Calculations on Mg on Al's site in Al2(CN2)3 in R-3c with DD-RSH-CAM (remark: further charges may be stable) yield a transition level above valence band (0/-1) of 1.12 eV and a transition level below conduction band (0/-1) of 4.43 eV.
Calculations on Ag2Mg5Sr in Immm with r²SCAN yield an elastic constant (C11) of 46.6 GPa, an elastic constant (C12) of 31.7 GPa, an elastic constant (C13) of 35.5 GPa, an elastic constant (C22) of 72.5 GPa, an elastic constant (C23) of 24.1 GPa and an elastic constant (C33) of 60.5 GPa.
With r²SCAN+rVV10, we obtain for Se4Sn2Y in Cmcm a field gradient Vzz (Y) of 7.79 ×10²¹ V/m², a field gradient's asymmetry (Y) of 0.70, a field gradient Vzz (Sn) of -4.48 ×10²¹ V/m² and a field gradient's asymmetry (Sn) of 0.12.
Calculations on C32H40Cl4N2Pd in P-1 with r²SCAN+rVV10 yield a hole mass (at 10° from [1−11]) of 25 m_e.